Computed values

rhombohedral cobalt aluminum oxide CoAl3O6 (#146) by the RPA on the volume (on r2SCAN's orbitals) => RPA equilibrium volume 8.63 Å^3/atom